InNa$_2$CsCl$_6$ in #146 was studied in r2SCAN meta-GGA, where its lowest optical-branch frequency at the BZ center (negative for an imaginary mode) equals 27.99 cm^-1.
Ga$_3$RhNi$_{12}$ in #123 was studied in r2SCAN meta-GGA, where its net magnetization equals 0.41 T and its spin polarization at the Fermi level equals -42 %.
U$_2$MgBa$_3$O$_9$ in #164 was studied in r2SCAN+U, where its hole effective mass along the c axis equals 44 m0.
Within r2SCAN meta-GGA, Ti$_2$MgO$_5$ in #36 is found to have a refractive index for light polarized along the a axis of 2.206, a refractive index for light polarized along the b axis of 2.153 and a refractive index for light polarized along the c axis of 2.276. In experiments on Ti2MgO5 (Cmcm), the refractive index is 2.11 (at 589 nm, least principal value).
The 193Ir Mössbauer spectrum of Ir2TiSi in Cmcm was studied in r2SCAN meta-GGA, where its chemical isomer shift of Ir relative to iridium metal equals 0.03 mm/s.
Within r2SCAN meta-GGA, Ru$_3$Sc$_3$Ge$_2$As in #189 is found to have a ρ × λ (worst axis) of 195 ×10⁻¹⁶ Ω m².
SnRbFrO$_3$ in #15 was studied in r2SCAN meta-GGA, where its average Bader volume of Fr equals 38.3 Å3, its average Bader volume of Rb equals 24.5 Å3, its average Bader volume of Sn equals 12.6 Å3 and its average Bader volume of O equals 17.4 Å3.
AlPtZr$_2$ in #38 was studied in r2SCAN meta-GGA, where its CIE L* equals 76, its CIELAB a* equals 4, its b* value equals 2 and its colour coordinate C* (CIELAB) equals 5.
AgKHF$_6$ in #1 was studied in HSE06 hybrid DFT, where its magnitude of the largest Ag magnetic moment within atomic spheres equals 0.42 μ_B and its magnitude of the largest F magnetic moment within atomic spheres equals 0.19 μ_B.
Within r2SCAN meta-GGA, Mg3Ag7Ga2 in I4/mmm is found to have an unscreened Drude plasma energy of 7.30 eV, a lowest bare plasma energy over all polarisations of 7.16 eV, a lowest plasmon energy ħω_pl of 9.56 eV, a localised surface plasmon Q factor (−ε$_1$/ε$_2$) for 633 nm light of 0.69, an opaque-surface solar absorptance α$_{sol}$ of 24 % and a visible light transmittance of a 10 nm film of 27 %.
SnCaBaCl$_6$ in #163 was studied in r2SCAN+rVV10, where its absolute value of eQV_zz/h at the chlorine nucleus equals 9.28 MHz and its highest Cl NQR frequency equals 5.22 MHz.
K$_2$CsAsS$_4$ in #121 was studied in HSE06 hybrid DFT, where its calculated E$_{gap}$ equals 3.31 eV.
Au$_2$P$_{11}$ in #12 (spin polarization neglected) was studied in r2SCAN+rVV10, where its calculated E$_{gap}$ equals 0.00 eV.
Within r2SCAN meta-GGA, ZrNb2Al4 in I4/mmm is found to have a net magnetic moment μ of 0.00 μB per atom.
VHfMg$_2$O$_6$ in #1 was studied in r2SCAN+U, where its upper bound on the polarization switching barrier equals 87.2 meV atom⁻¹.
Within r2SCAN meta-GGA, CaYAu2 in P4/mmm is found to have a K$_0$ of 67 GPa.